rubidium sulfide (Rb₂S₂) (P6̄2m), substitutional oxygen on the sulfur site, site 2e at 0 0 0.32, in the growth that favours it most; r2SCAN+rVV10 with HSE06 band edges; charge-state +1 formation energy (EF at the VB maximum): 0.66 eV; charge-state 0 formation energy (EF at the VB maximum): 1.55 eV; charge-state -1 formation energy (EF at the VB maximum): 4.57 eV; charge-state -2 formation energy (EF at the VB maximum): 7.08 eV
Ca2AgBiS4 (Fmm2), F on S's site, site 8c at 0 0.25 0.47, in the growth that favours it most; r2SCAN with HSE06 band edges; charge-state +1 formation energy (EF at the VB maximum): 0.63 eV; charge-state 0 formation energy (EF at the VB maximum): 1.94 eV; charge-state -1 formation energy (EF at the VB maximum): 3.53 eV
indium aluminum arsenide (In₇AlAs₈) (F4̄3m), antisite arsenic on the aluminum sublattice, in the growth that favours it most; r2SCAN+rVV10 with HSE06 band edges (remark: further charges may be stable); charge-state +2 formation energy (EF at the VB maximum): 0.69 eV; charge-state +1 formation energy (EF at the VB maximum): 0.76 eV; charge-state 0 formation energy (EF at the VB maximum): 1.15 eV
Sr3B6O11F2 (P21), S on F's site, site 2a at 0.37 0.92 0.39, in the growth that favours it most; r2SCAN with HSE06 band edges; charge-state +3 formation energy (EF at the VB maximum): -2.14 eV; charge-state +2 formation energy (EF at the VB maximum): -1.57 eV; charge-state 0 formation energy (EF at the VB maximum): 1.67 eV; charge-state -1 formation energy (EF at the VB maximum): 4.57 eV
CuAuSe4 (P21/m), As on Se's site, site 2e at 0.57 0.25 0.63, in the growth that favours it most; r2SCAN with HSE06 band edges; charge-state 0 formation energy (EF at the VB maximum): 1.03 eV; charge-state -1 formation energy (EF at the VB maximum): 1.16 eV
Ag₂BeSiSe₄ (I4̄), selenium monovacancy, in the growth that favours it most; r2SCAN with HSE06 band edges; charge-state +2 formation energy (EF at the VB maximum): 0.72 eV; charge-state +1 formation energy (EF at the VB maximum): 1.61 eV; charge-state 0 formation energy (EF at the VB maximum): 1.82 eV; charge-state -1 formation energy (EF at the VB maximum): 3.85 eV; charge-state -2 formation energy (EF at the VB maximum): 6.13 eV
AgAlP2S6 (Fdd2), F on S's site, site 16b at 0.03 0.27 0.66, in the growth that favours it most; r2SCAN with HSE06 band edges; charge-state +1 formation energy (EF at the VB maximum): 0.45 eV; charge-state -1 formation energy (EF at the VB maximum): 3.17 eV
Sr₃Te₂S (I4/mmm), substitutional nitrogen on the tellurium site, in the growth that favours it most; r2SCAN+rVV10 with HSE06 band edges; charge-state +2 formation energy (EF at the VB maximum): 2.83 eV; charge-state 0 formation energy (EF at the VB maximum): 1.84 eV; charge-state -1 formation energy (EF at the VB maximum): 2.92 eV
strontium calcium sulfide (SrCa₅S₆) (C2/m), antisite calcium on the strontium sublattice, in the growth that favours it most; r2SCAN with HSE06 band edges; charge-state +2 formation energy (EF at the VB maximum): 0.82 eV; charge-state 0 formation energy (EF at the VB maximum): -0.09 eV
Ga₂TeS₂ (I4₁md), interstitial tellurium, in the growth that favours it most; r2SCAN+rVV10 with HSE06 band edges (remark: further charges may be stable); charge-state +4 formation energy (EF at the VB maximum): 1.49 eV; charge-state +3 formation energy (EF at the VB maximum): 0.75 eV; charge-state +2 formation energy (EF at the VB maximum): 0.58 eV; charge-state 0 formation energy (EF at the VB maximum): 1.53 eV; charge-state -1 formation energy (EF at the VB maximum): 4.20 eV; charge-state -2 formation energy (EF at the VB maximum): 6.92 eV
hexagonal Li₃P, substitutional oxygen on the phosphorus site, in the growth that favours it most; r2SCAN with HSE06 band edges; charge-state +1 formation energy (EF at the VB maximum): 0.21 eV; charge-state 0 formation energy (EF at the VB maximum): 1.48 eV
Al₆C₃N₂ (R3̄m), nitrogen monovacancy, in the growth that favours it most; r2SCAN with HSE06 band edges (remark: further charges may be stable); charge-state +1 formation energy (EF at the VB maximum): 0.90 eV
strontium gold oxide (SrAu₂O₄) (I4₁/a), substitutional yttrium on the strontium site, in equilibrium with the phases into which the crystal would decompose; r2SCAN with HSE06 band edges (remark: further charges may be stable); charge-state +1 formation energy (EF at the VB maximum): -0.72 eV
yttrium telluride (Y₂Te₃) (R3̄m), substitutional antimony on the tellurium site, site 3a at 0 0 0, in the growth that favours it most; r2SCAN+rVV10 with HSE06 band edges; charge-state +1 formation energy (EF at the VB maximum): 1.80 eV; charge-state 0 formation energy (EF at the VB maximum): 1.46 eV; charge-state -1 formation energy (EF at the VB maximum): 1.51 eV
Cu2CdSiS4 (Pmn21), Mg on Cu's site, in the growth that favours it most; r2SCAN with HSE06 band edges (remark: further charges may be stable); charge-state +1 formation energy (EF at the VB maximum): -0.36 eV; charge-state 0 formation energy (EF at the VB maximum): 1.94 eV; charge-state -1 formation energy (EF at the VB maximum): 4.75 eV
magnesium gallium tin arsenide (MgGa₂SnAs₄) (I4̄2m), arsenic monovacancy, in the growth that favours it most; r2SCAN+rVV10 with HSE06 band edges; charge-state -3 formation energy (EF at the VB maximum): 6.12 eV
scandium indium zirconium selenide (Sc₃In₃ZrSe₈) (R3̄m), antisite scandium on the zirconium sublattice, in the growth that favours it most; r2SCAN+rVV10 with HSE06 band edges; charge-state 0 formation energy (EF at the VB maximum): -0.01 eV; charge-state -1 formation energy (EF at the VB maximum): -0.01 eV
paracostibite (CoSbS), substitutional fluorine on the sulfur site, in the growth that favours it most; r2SCAN with HSE06 band edges; charge-state +1 formation energy (EF at the VB maximum): 1.59 eV; charge-state -1 formation energy (EF at the VB maximum): 3.19 eV
Lu₂O₂(O₂) (C2/m), substitutional fluorine on the oxygen site, site 4i at 0.15 0 0.85, in equilibrium with the phases into which the crystal would decompose; r2SCAN with HSE06 band edges; charge-state +1 formation energy (EF at the VB maximum): -0.49 eV; charge-state 0 formation energy (EF at the VB maximum): 1.90 eV; charge-state -1 formation energy (EF at the VB maximum): 3.21 eV
Ca2TiSnSi2O10 (P-1), La on Ca's site, in the growth that favours it most; r2SCAN with HSE06 band edges (remark: further charges may be stable); charge-state +1 formation energy (EF at the VB maximum): -3.15 eV
bismuth selenide (Bi₂Se₃) (C2/m), substitutional nitrogen on the selenium site, site 4i at 0.17 0 0.14, in the growth that favours it most; r2SCAN+rVV10 with HSE06 band edges; charge-state +1 formation energy (EF at the VB maximum): 2.62 eV; charge-state -1 formation energy (EF at the VB maximum): 3.62 eV
rock-salt BaTe (Fm-3m), Y on Ba's site, in the growth that favours it most; r2SCAN+rVV10 with HSE06 band edges; charge-state +1 formation energy (EF at the VB maximum): -1.73 eV; charge-state 0 formation energy (EF at the VB maximum): 0.53 eV
Mg2SnGeN4 (Pmn21), Al on Sn's site, in equilibrium with the phases into which the crystal would decompose; r2SCAN with HSE06 band edges (remark: further charges may be stable); charge-state 0 formation energy (EF at the VB maximum): 1.65 eV; charge-state -1 formation energy (EF at the VB maximum): 2.62 eV
Te (R3̄), single vacancy, in the growth that favours it most; r2SCAN+rVV10 with HSE06 band edges; charge-state 0 formation energy (EF at the VB maximum): 0.82 eV; charge-state -2 formation energy (EF at the VB maximum): 1.48 eV